Ga3AlPBiAs2 in Pm; PET-MAD-S 1.6 (machine-learned potential); cell volume (Z = 1): 193.4 Å³
Cu2Ga2SSe3 in P1; DFT (r2SCAN); volume of the conventional unit cell: 335.9 Å³; number of formula units Z: 2
Cs3CrMoF9 in R3m, No. 160; DFT (PBE); unit cell volume (hexagonal axes): 857.6 Å³; number of formula units Z: 3
berndtite (stannic sulfide) in P-3m1, No. 164; PBEsol+D3; cell volume V (3 atoms): 65.32 Å³